We ran GGA-PBEsol on intermetallic NbMnBe2 in R-3m, #166 and found that its total magnetic moment is 0.00 μB per formula unit.
When the osmium gallium silicide Os2Ga5Si in C2/m, #12 is calculated with revTPSS, the magnetic moment is 0.00 μB per formula unit.
When the scandium bismuth telluride Sc2BiTe in Pbcm, #57 is calculated with r2SCAN+rVV10, the magnetic moment is 0.00 μB per formula unit.
We ran r2SCAN+D4 on Pt3Se4 in R-3m and found that its magnetic moment is 0.00 μB per formula unit.